[DFT (LDA)] Ni5GeAs2 in Immm, (001) surface, 11.2 Å film: density of states within about 0.2 eV of the Fermi level = 0.631 states/eV per atom